Calculated properties

formula; symmetry; method; result
BaSrRu2Ge2; P4mm; r2SCAN; electronic DOS at the Fermi energy 0.38 per eV per atom
V12WGe3; Pmmm; r2SCAN; "V 3d partial density of states at the Fermi level per eV per V atom 1.16; W 5d partial density of states at the Fermi level per eV per W atom 0.25; Ge 4s partial density of states at the Fermi level per eV per Ge atom 0.017; Ge 4p partial density of states at the Fermi level per eV per Ge atom 0.11"